formula & symmetry & functional & remark & result \\
\hline
Ni$_{2}$Cu & P$\bar{3}$m1, trigonal & r²SCAN & doubtful: it includes the strain energy of another functional's geometry & formation energy from the elements 0.0 eV per atom \\
CaCoO$_{3}$ & P2$_{1}$/m, monoclinic & r2SCAN+U shifted to the HSE06 gap & - & RI (long-wavelength limit) 2.83; optical dielectric constant 8.03; refractive index n (λ = 589 nm) 3.81; Δn (long-wavelength limit) 0.604; birefringence at 589 nm 1.657; direct absorption edge (α = 1 μm⁻¹) 2.15 eV \\
C16H13N3O5 & P21 & r2SCAN+rVV10 shifted to the HSE06 gap & - & refractive index at 589 nm for light polarized almost perpendicular to the bc plane 1.69; refractive index along the b axis at 589 nm 1.97; refractive index at 589 nm at 3° to the c axis 2.05 \\
lanthanum orthotellurate & P321, trigonal & r²SCAN & - & formation energy from the elements -2.7 eV per atom \\